With r2SCAN, we obtain for Li2SrTa2O7 (space group Cmcm) a bulk modulus B of 111 GPa. With r2SCAN, we obtain for monoclinic La2Te4O11 (space group C2/c, monoclinic) a bulk modulus B of 44.0 GPa. With r2SCAN+rVV10, we obtain for CdBeTe2 (space group I-42d) a bulk modulus B of 50.8 GPa. Calculations on cubic Co3CrS4 (space group P-43m, cubic) with r2SCAN yield a bulk modulus B of 45.5 GPa. With r2SCAN+rVV10, we obtain for Ba2Bi2Se5 (space group P-3m1) a bulk modulus B of 36.2 GPa. With r2SCAN, we obtain for orthorhombic CaGa4S7 (space group Pmn21, orthorhombic) a bulk modulus B of 23.0 GPa. Calculations on rhombohedral barium zirconate (space group R-3c, rhombohedral) with r2SCAN yield a bulk modulus B of 160 GPa. Calculations on monoclinic K3Tb(PO4)2 (space group P21/m, monoclinic) with r2SCAN yield a bulk modulus B of 59.3 GPa. With r2SCAN, we obtain for monoclinic potassium superoxide (space group P21/c, monoclinic) a bulk modulus B of 26.8 GPa. With r2SCAN+U, we obtain for triclinic ZnV3O7 (space group P-1, triclinic) a bulk modulus B of 74.0 GPa. With r2SCAN, we obtain for trigonal V2W (space group P-3m1, trigonal) a bulk modulus B of 219 GPa. Calculations on tetragonal Ba2CoN2 (space group I4/mmm, tetragonal) with r2SCAN yield a bulk modulus B of 61.5 GPa. Calculations on Ba2Ir3O9 (space group I23) with r2SCAN yield a bulk modulus B of 87.2 GPa.